Calculations on Hf2AuAl3 [Fmmm] with r2SCAN meta-GGA yield a permittivity at 633 nm (ε1) of 5.9 and a permittivity at 633 nm (ε2) of 21.
Calculations on Y8Ge3TeSe4 [R-3m] with r²SCAN+rVV10 yield a permittivity at 633 nm (ε1) of 5.5 and a permittivity at 633 nm (ε2) of 9.7.
With r2SCAN meta-GGA, we obtain for Ca3Pd2In9 [Immm] a permittivity at 633 nm (ε1) of -6.4 and a permittivity at 633 nm (ε2) of 22.
With r2SCAN meta-GGA, we obtain for Sc8P3Te3S [R-3m] a permittivity at 633 nm (ε1) of 5.0 and a permittivity at 633 nm (ε2) of 8.8.
With r2SCAN meta-GGA, we obtain for Ba4AgIn2 [I4/mmm] a permittivity at 633 nm (ε1) of -3.7 and a permittivity at 633 nm (ε2) of 8.7.
With r2SCAN meta-GGA, we obtain for Ca3Mg9Ag2 [Immm] a permittivity at 633 nm (ε1) of -16 and a permittivity at 633 nm (ε2) of 8.2.
With r2SCAN meta-GGA, we obtain for Lu3BC3 [Cmcm] a permittivity at 633 nm (ε1) of 5.1 and a permittivity at 633 nm (ε2) of 10.
With r2SCAN meta-GGA, we obtain for In3GaSn [P2_1/m] a permittivity at 633 nm (ε1) of -42 and a permittivity at 633 nm (ε2) of 25.